Simulation summary

Formula, Symmetry, Case, Method, Result
V₅Ge, "Cmmm, No. 65", under 10 GPa, DFT (r2SCAN), wavenumber of the lowest-lying optical phonon at the Brillouin zone centre (negative if imaginary) 139.2 cm⁻¹
InS, Pnnm, at 300 K, DFT (r2SCAN), median MFP of heat-carrying phonons 92 nm; median phonon group velocity (heat-carrying modes) 1.9 km/s; median heat-carrier lifetime 43 ps